First-principles data

1. Ba10(PO4)6S (P-3), holes: HSE06+SOC (remark: The holes are so heavy that they may hop rather than move in bands, which the calculation assumes) Seebeck coefficient at 300 K (doping 1e+18 per cm³) 720 μV/K, Seebeck coefficient at 300 K (doping 1e+19 per cm³) 521 μV/K, Seebeck coefficient at 300 K (doping 1e+20 per cm³) 322 μV/K, Seebeck coefficient at 300 K (doping 1e+21 per cm³) 117 μV/K
2. Ga₂GeS (I4̄2d), valence-band holes: r²SCAN+SOC (remark: The undoped crystal's own electrons and holes change the coefficient by 10 μV/K or more up to 10¹⁸ per cm³ at 900 K, and the second set's often at heavier doping and lower temperature too. Those values hang on the gap, and on giving electrons and holes the same relaxation time. r2SCAN usually makes a gap too narrow. HSE06 gives these bands a gap of 1.54 eV) Seebeck coefficient at 300 K (doping 1e+18 per cm³) 582 μV/K, Seebeck coefficient at 300 K (doping 1e+19 per cm³) 389 μV/K, Seebeck coefficient at 300 K (doping 1e+20 per cm³) 224 μV/K, Seebeck coefficient at 300 K (doping 1e+21 per cm³) 90 μV/K
3. Sr2GaNbO6 (I4/m), electrons: HSE06+SOC Seebeck coefficient at 300 K (doping 1e+18 per cm³) -673 μV/K, Seebeck coefficient at 300 K (doping 1e+19 per cm³) -475 μV/K, Seebeck coefficient at 300 K (doping 1e+20 per cm³) -286 μV/K, Seebeck coefficient at 300 K (doping 1e+21 per cm³) -131 μV/K
4. YBS₃ (P2₁/c), valence-band holes: r²SCAN+SOC Seebeck coefficient at 300 K (doping 1e+18 per cm³) 612 μV/K, Seebeck coefficient at 300 K (doping 1e+19 per cm³) 414 μV/K, Seebeck coefficient at 300 K (doping 1e+20 per cm³) 222 μV/K, Seebeck coefficient at 300 K (doping 1e+21 per cm³) 77 μV/K
5. barium dihydride (BaH₂) (P6₃/mmc), n-type conduction: HSE06+SOC Seebeck coefficient at 300 K (doping 1e+18 per cm³) -499 μV/K, Seebeck coefficient at 300 K (doping 1e+19 per cm³) -304 μV/K, Seebeck coefficient at 300 K (doping 1e+20 per cm³) -130 μV/K, Seebeck coefficient at 300 K (doping 1e+21 per cm³) -34 μV/K
6. strontium iridium germanide SrIr₂Ge₂ (I4/mmm), n-type conduction: HSE06+SOC Seebeck coefficient at 300 K (doping 1e+18 per cm³) -1 μV/K, Seebeck coefficient at 300 K (doping 1e+19 per cm³) -1 μV/K, Seebeck coefficient at 300 K (doping 1e+20 per cm³) -1 μV/K, Seebeck coefficient at 300 K (doping 1e+21 per cm³) 0 μV/K
7. strontium tin fluoride SrSnF₆ (Fm3̄m), n-type conduction: HSE06+SOC Seebeck coefficient at 300 K (doping 1e+18 per cm³) -443 μV/K, Seebeck coefficient at 300 K (doping 1e+19 per cm³) -250 μV/K, Seebeck coefficient at 300 K (doping 1e+20 per cm³) -90 μV/K, Seebeck coefficient at 300 K (doping 1e+21 per cm³) -21 μV/K
8. Mg(H2PO4)2·2H2O (P21/c), holes: HSE06+SOC (remark: The holes are so heavy that they may hop rather than move in bands, which the calculation assumes) Seebeck coefficient at 300 K (doping 1e+18 per cm³) 796 μV/K, Seebeck coefficient at 300 K (doping 1e+19 per cm³) 597 μV/K, Seebeck coefficient at 300 K (doping 1e+20 per cm³) 399 μV/K, Seebeck coefficient at 300 K (doping 1e+21 per cm³) 200 μV/K
9. Cd₃Te₂S (P3m1), valence-band holes: HSE06+SOC Seebeck coefficient at 300 K (doping 1e+18 per cm³) 393 μV/K, Seebeck coefficient at 300 K (doping 1e+19 per cm³) 206 μV/K, Seebeck coefficient at 300 K (doping 1e+20 per cm³) 58 μV/K, Seebeck coefficient at 300 K (doping 1e+21 per cm³) 34 μV/K
10. silver gallium tin telluride AgGaSnTe₄ (I4̄), valence-band holes: r²SCAN+SOC (remark: The undoped crystal's own electrons and holes change the coefficient by 10 μV/K or more up to 10¹⁹ per cm³ at 900 K, and the second set's often at heavier doping and lower temperature too. Those values hang on the gap, and on giving electrons and holes the same relaxation time. r2SCAN usually makes a gap too narrow. HSE06 gives these bands a gap of 0.96 eV) Seebeck coefficient at 300 K (doping 1e+18 per cm³) 324 μV/K, Seebeck coefficient at 300 K (doping 1e+19 per cm³) 162 μV/K, Seebeck coefficient at 300 K (doping 1e+20 per cm³) 92 μV/K, Seebeck coefficient at 300 K (doping 1e+21 per cm³) 44 μV/K
11. strontium calcium tin oxide SrCaSn₂O₆ (Pmn2₁), n-type conduction: HSE06+SOC Seebeck coefficient at 300 K (doping 1e+18 per cm³) -364 μV/K, Seebeck coefficient at 300 K (doping 1e+19 per cm³) -178 μV/K, Seebeck coefficient at 300 K (doping 1e+20 per cm³) -52 μV/K
12. In2SnSe (I-42d), holes: r²SCAN+SOC (remark: The undoped crystal's own electrons and holes change the coefficient by 10 μV/K or more up to 10¹⁹ per cm³ at 300 K, up to 10²⁰ at 600 K and up to 10²⁰ at 900 K, and the second set's often at heavier doping and lower temperature too. Those values, of which some even have their sign reversed, hang on the gap, and on giving electrons and holes the same relaxation time. r2SCAN can close a real gap) Seebeck coefficient at 300 K (doping 1e+18 per cm³) -36 μV/K, Seebeck coefficient at 300 K (doping 1e+19 per cm³) 141 μV/K, Seebeck coefficient at 300 K (doping 1e+20 per cm³) 126 μV/K, Seebeck coefficient at 300 K (doping 1e+21 per cm³) 68 μV/K